Computed values

Calculations on Hf2Mn3Ir [R-3m] (double counting: fixed, bands: r2scan, kelvin: 300) with r2SCAN+DMFT at 300 K with a fixed double counting, paramagnetic yield a DMFT spectral gap in the paramagnetic state of 0.0 eV, a DMFT long-time local moment along one axis in the paramagnetic state, maximum over sites of 1.06 Bohr magnetons and a largest single-axis instantaneous local moment from dynamical mean-field theory of 2.39 Bohr magnetons.